magnesium platinum oxide (Mg2Pt3O8) [No. 12], Pt_i, Δμ from equilibrium with the host's decomposition products | r²SCAN with HSE06 band edges (remark: further charges may be stable) | formation energy with Fermi level at valence band top (charge +2): 3.05 eV | formation energy with Fermi level at valence band top (charge +1): 4.40 eV | formation energy with Fermi level at valence band top (charge 0): 5.59 eV | formation energy with Fermi level at valence band top (charge -1): 7.45 eV | formation energy with Fermi level at valence band top (charge -2): 10.32 eV
F-43m CdTe(110) on P-3m1 CaMg2N2(10-11), fit 3 | r²SCAN+rVV10 with HSE06 band edges | valence offset (film less substrate): 0.0554 eV | conduction offset (film less substrate): -1.96 eV
K4 O10 P2 U1 [No. 137] | r2SCAN | electron density of states mass: 35 m_e | effective density of conduction states at 300 K: 5.3e+21 per cm³ | distance to the next conduction band: 0.00 eV | hole mass: 16 m_e | hole density of states mass: 15 m_e | effective density of valence states at 300 K: 1.4e+21 per cm³
Bi2Al4O9 (100)/AlInP2 (112) [zincblende (110)] heterointerface | r²SCAN+rVV10 with HSE06 band edges | valence offset (film less substrate): -2.38 eV | conduction offset (film less substrate): -0.71 eV
Al1 B1 N2 [No. 115], at a pressure of 5 GPa | LDA | volume: 7.7 Å³ per atom
Cl1 H1 Li2 [No. 166] | r2SCAN | mean electron mass: 0.48 electron masses
chromium fluoride (CrF2) [No. 14] | rev-vdW-DF2 | spin moment of Cr: 3.00 μB [experiment: ordered moment 4 μB (distorted rutile, for Cr)]
barium manganese platinum oxide (Ba4Mn2PtO10) [No. 64] | r²SCAN+U | shear modulus: 51.4 GPa | Young's modulus: 133 GPa | Poisson ratio: 0.29 | density: 6.86 g/cm³ | hydrostatic bulk modulus: 105 GPa | universal anisotropy index: 0.12